MoO3 in P-1 / r²SCAN / hole Frohlich coupling 3.55 / hole polaron binding 298 meV / mean longitudinal polar phonon 80 meV
ZnInGaSn in F-43m / r²SCAN / electrons per atom (filled shells, Ga 4s) 1.4 / band centre from the Fermi level (filled shells, Ga 4s) -5.19 eV / electrons per atom (filled shells, Ga 4p) 1.9 / band centre from the Fermi level (filled shells, Ga 4p) -4.18 eV / electrons per atom (filled shells, Sn 5s) 1.6 / band centre from the Fermi level (filled shells, Sn 5s) -6.58 eV
Nb3V2W2 in C2/m / r²SCAN / calculated band gap with spin-orbit coupling 0.00 eV
NaCaAlF6·H2O in P21/c / r²SCAN / electrons per atom (filled shells, Al 3p) 0.5 / band centre from the valence band top (filled shells, Al 3p) -3.15 eV / electrons per atom (filled shells, O 2p) 5.0 / band centre from the valence band top (filled shells, O 2p) -2.46 eV / electrons per atom (filled shells, H 1s) 0.3 / band centre from the valence band top (filled shells, H 1s) -5.58 eV